DFT results

tetragonal Ni₄Pd (I4/m) by EAM (force field) → cell volume 117.9 Å³, number of atoms in the cell 10
Hf3NbO8 (Cmmm) by DFT-PBEsol → cell volume V (Z = 2) 253.3 Å³, volume per atom 10.55 Å³
monoclinic F₃HgRb (P2₁/m) by DFT-r2SCAN → unit cell volume 1256 Å³, number of atoms in the cell 50
SnBi2Te4 (I-4m2) by PET-OMAD-S (machine-learned potential) → unit cell volume 474.9 Å³, number of atoms in the cell 14
Y2Bi4O8Te (P42/mcm) by r²SCAN+rVV10 → unit cell volume 617.4 Å³, number of atoms in the cell 30
hexagonal Bi₂In₂La (P6₃/mmc) by r²SCAN+rVV10 → cell volume V 363.9 Å³, number of formula units Z 2
Cu2HgSnTeSe3 (Cm) by r²SCAN+rVV10 → unit cell volume 409.6 Å³, number of formula units Z 2
rhombohedral K₄P₂Zn (R3̄m) by DFT-PBE → unit-cell volume (hexagonal axes, 21 atoms) 727.9 Å³
orthorhombic O₆Pb₂TiZr (Amm2) by SevenNet-l3i5 (machine-learned potential) → unit cell volume 289.8 Å³, number of atoms in the cell 20
trigonal Hf₃NSc (P3m1) by DFT-r2SCAN → volume of the conventional unit cell (Z = 1) 91.55 Å³
tetragonal Br₂ClCsSc (P4/mmm) by PET-MAD-S 1.6 (machine-learned potential) → unit cell volume 151.9 Å³, number of formula units Z 1, volume per atom 30.37 Å³
orthorhombic FeIrO₄ (Cmmm) by DFT-r2SCAN → unit-cell volume (Z = 2) 125.9 Å³